orthorhombic MoVTi2N2 [Imm2] by GGA-PBEsol => cell volume V 140.2 Å³, number of formula units Z 2
hexagonal AuTi6As2 [P-62m] by GGA-PBEsol => unit cell volume (Z = 1) 145.2 Å³
GaAsSe [Pbam] by r²SCAN => unit cell volume (24 atoms) 618.2 Å³
NbWMo2S8 [P3m1] by PBE+D3(BJ) => unit-cell volume 211.2 Å³, number of atoms in the cell 12
cubic FeTa3 [Fm-3m] by r²SCAN => unit cell volume (16 atoms) 255.7 Å³, volume per atom 15.98 Å³
orthorhombic RuLi3Cl8 [C222] by r²SCAN => conventional cell volume 541.9 Å³, number of formula units Z 2, volume per atom 22.58 Å³
monoclinic NiPdGe2 [P2_1/m] by GGA-PBEsol => volume of the conventional unit cell 116.1 Å³, number of formula units Z 2
rhombohedral PdBr2 (palladous bromide) [R-3m] by rev-vdW-DF2 => unit cell volume (hexagonal axes) 215.4 Å³, number of formula units Z 3
Mn3PtSb2 [P-4m2] by r²SCAN => unit cell volume 118.3 Å³, number of atoms in the cell 6
trigonal NaLiSO4 (sodium lithium sulfate) [P31c] by r²SCAN => unit-cell volume (Z = 2) 178.8 Å³
FeRh6Pt [P-6m2] by r²SCAN => cell volume V (Z = 1) 110.8 Å³
tetragonal ScTaO4 (scandium orthotantalate) [P-4m2] by SevenNet-l3i5+D3(BJ) (machine-learned potential) => unit-cell volume 62.99 Å³, number of formula units Z 1
tetragonal Ga3Zn4Sr2Si [P-4m2] by r²SCAN => unit cell volume 198.8 Å³, number of atoms in the cell 10
rhombohedral Mo6MgCl14 [R-3] by r2SCAN+rVV10 => unit-cell volume (hexagonal axes, 63 atoms) 1544 Å³
monoclinic ZnIr3La6 [P2_1/m] by r²SCAN => conventional cell volume (20 atoms) 604.0 Å³
rhombohedral Al2Fe5 [R-3m] by MEAM (force field) => unit-cell volume (hexagonal axes) 254.2 Å³, number of formula units Z 3, volume per atom 12.11 Å³
VWO5 [Amm2] by r²SCAN => volume of the conventional unit cell 174.8 Å³, number of atoms in the cell 14, volume per atom 12.49 Å³
tetragonal BiIr2Sc5 [I4/mcm] by r²SCAN => unit cell volume (32 atoms) 689.9 Å³
tetragonal Al2Co3Ti [P4/mmm] by MACE-MPA-0 (machine-learned potential) => volume of the conventional unit cell (6 atoms) 73.01 Å³, volume per atom 12.17 Å³
monoclinic Zn3Sr2BaO6 [C2] by r2SCAN+SOC => unit cell volume 376.7 Å³, number of formula units Z 2, volume per atom 15.69 Å³
tetragonal Mo4Sr2Si3GeC2 [I4mm] by MACE-MPA-0 (machine-learned potential) => unit cell volume (24 atoms) 406.4 Å³
L12 PtMn3 [Pm-3m] by mBEEF => unit-cell volume (Z = 1) 60.99 Å³
hexagonal VTa2N3 [P-62m] by GGA-PBE => unit cell volume (Z = 1) 65.92 Å³, volume per atom 10.99 Å³
Pb3SeTe2 [P-3m1] by DFT-LDA => volume of the conventional unit cell 187.4 Å³, number of formula units Z 1